Within DFT-r2SCAN, Ca5Pd in #51 is found to have an energy above hull (E_hull) of 34 meV atom⁻¹, a cohesive energy of 2.67 eV per atom, a DOS(E_F) of 0.79 per eV per atom, a band value of the electronic specific heat coefficient of 11.16 mJ/(mol K²) and a density ρ of 2.39 g/cm³. Within DFT-r2SCAN, Ba2Sr6PtIn in Fm-3m is found to have an energy above hull (E_hull) of 82 meV atom⁻¹, a cohesive energy of 2.59 eV per atom, a DOS(E_F) of 0.68 per eV per atom, a band value of the electronic specific heat coefficient of 16.1 mJ/(mol K²), a density ρ of 3.58 g/cm³ and a formation energy per atom including spin-orbit coupling of -0.287 eV per atom. Within DFT-r2SCAN, ZrSiSe in #129 is found to have an energy above hull (E_hull) of 0.0 meV atom⁻¹, a cohesive energy of 5.50 eV per atom, a DOS(E_F) of 0.08 per eV per atom, a band value of the electronic specific heat coefficient of 0.54 mJ/(mol K²) and a density ρ of 5.84 g/cm³. Experimentally, ZrSiSe (P4/nmm) has a density of 5.98 g/cm³ (tetragonal, X-ray density). Zr5Sn3O in #193 was studied in DFT-r2SCAN, where its energy above hull (E_hull) equals 13 meV atom⁻¹, its cohesive energy equals 5.71 eV per atom, its DOS(E_F) equals 0.55 per eV per atom, its band value of the electronic specific heat coefficient equals 11.79 mJ/(mol K²), its density ρ equals 7.74 g/cm³ and its formation energy per atom including spin-orbit coupling equals -1.145 eV per atom. MgSn2Sb2 in Cmc21 was studied in r2SCAN+rVV10, where its energy above hull (E_hull) equals 140 meV atom⁻¹, its cohesive energy equals 2.90 eV per atom, its DOS(E_F) equals 0.21 per eV per atom, its band value of the electronic specific heat coefficient equals 2.45 mJ/(mol K²), its density ρ equals 5.89 g/cm³ and its formation energy per atom including spin-orbit coupling equals -0.028 eV per atom. Within DFT-r2SCAN, co-substituted NiAl3 (Au on 1/8 Ni sites, Ga on 7/24 Al sites) (remark: it fails the test of stability) is found to have a relative formation volume of -4.49 %, a formation energy of -0.3378 eV/atom and an energy relative to the lowest-energy decomposition products of 0.0628 eV/atom. MnGe2Se4 in R-3m was studied in r2SCAN+rVV10, where its energy above hull (E_hull) equals 32 meV atom⁻¹, its cohesive energy equals 3.63 eV per atom, its DOS(E_F) equals 0.26 per eV per atom, its band value of the electronic specific heat coefficient equals 4.20 mJ/(mol K²) and its density ρ equals 5.62 g/cm³. Within DFT-r2SCAN, Mo2Ni8Pd in #12 is found to have an energy above hull (E_hull) of 87 meV atom⁻¹, a cohesive energy of 4.74 eV per atom, a DOS(E_F) of 1.06 per eV per atom, a band value of the electronic specific heat coefficient of 27.4 mJ/(mol K²) and a density ρ of 9.81 g/cm³. SrY2Mg in #99 was studied in DFT-r2SCAN, where its energy above hull (E_hull) equals 99 meV atom⁻¹, its cohesive energy equals 2.89 eV per atom, its DOS(E_F) equals 0.94 per eV per atom, its band value of the electronic specific heat coefficient equals 8.88 mJ/(mol K²) and its density ρ equals 3.42 g/cm³. Within PBEsol+DMFT, CoCuW2P4 in #164 is found to have an electronic specific heat coefficient C_el/T of 8.472 mJ/(mol K²). non-crystalline Si49C40H11 (2.428 g/cc) was studied in r2SCAN+rVV10 (remark: a learned potential made the glass), where its vibrational entropy at 300 K equals 1.31 k_B per atom and its zero-point energy equals 109 meV atom⁻¹. Within r2SCAN+rVV10, CsCdBi in #129 is found to have an energy above hull (E_hull) of 0.0 meV atom⁻¹, a cohesive energy of 2.00 eV per atom, a DOS(E_F) of 0.12 per eV per atom, a band value of the electronic specific heat coefficient of 0.84 mJ/(mol K²), a density ρ of 6.64 g/cm³ and a formation energy per atom including spin-orbit coupling of -0.444 eV per atom.